DFT results

compound & functional & remark & glass-limit thermal conductivity at room temperature from Cahill's formula [W/(m·K)] & Cahill-Pohl lower limit to the thermal conductivity at high T [W/(m·K)] & longitudinal sound speed cL [km s⁻¹] & shear wave speed [km s⁻¹] \\
\hline
melt-quenched amorphous SiO2-Al2O3-P2O5 (molar ratio 90.1:5.5:4.4) & r²SCAN+rVV10 & a learned potential made the glass & 1.1 & 1.2 & 6.00 & 3.53 \\